triclinic K2CuSbCl6 [P1], 121Sb Mössbauer parameters; r²SCAN+rVV10; Sb isomer shift relative to InSb: -9.66 mm/s; Sb Mössbauer quadrupole coupling constant e²qQ: 2.61 mm/s; main component Vzz of the EFG tensor at Sb: -5.95 ×10²¹ V/m²; EFG asymmetry (Sb): 0.48
YSbAs2 [Pm], 121Sb Mössbauer spectrum; r²SCAN+rVV10; Sb isomer shift relative to InSb: -3.89 mm/s; Sb Mössbauer quadrupole coupling constant e²qQ: 3.61 mm/s; main component Vzz of the EFG tensor at Sb: -8.22 ×10²¹ V/m²; EFG asymmetry (Sb): 0.24
rhombohedral Pt2SbTe [R3m], 121Sb Mössbauer parameters; r²SCAN+rVV10; Sb isomer shift relative to InSb: -1.53 mm/s; Sb Mössbauer quadrupole coupling constant e²qQ: -2.36 mm/s; main component Vzz of the EFG tensor at Sb: 5.39 ×10²¹ V/m²; EFG asymmetry (Sb): 0.00
tetragonal Pd7SbTe2 [I4/mmm], 121Sb Mössbauer parameters; r²SCAN; Sb isomer shift relative to InSb: 1.19 mm/s; Sb Mössbauer quadrupole coupling constant e²qQ: 1.32 mm/s; main component Vzz of the EFG tensor at Sb: -3.01 ×10²¹ V/m²; EFG asymmetry (Sb): 0.00